First-principles data

HSE06 hybrid DFT gives Ta5Nb3 (space group P4/mmm) a theoretical band gap of 0.0 eV. r²SCANh gives TlCuZn14S16 (space group P-4m2) a theoretical band gap of 1.3 eV. HSE06 hybrid DFT gives MgSn3Se4 (space group Cmmm) a theoretical band gap of 0.0 eV. HSE06 hybrid DFT gives Cs2HgS2 (space group Pbam) a theoretical band gap of 3.3 eV. r2SCAN meta-GGA gives Au2PdAl (space group Cmcm) a theoretical band gap of 0.0 eV. r2SCAN meta-GGA gives Rh3IrPt4 (space group C2/m) a theoretical band gap of 0.0 eV. DFT (PBEsol) predicts that Ra4SbP3H4 (space group R3m) has a theoretical band gap of 0.6 eV. r²SCAN+rVV10 gives Rb4SrI6 (space group R-3c) a theoretical band gap of 4.3 eV.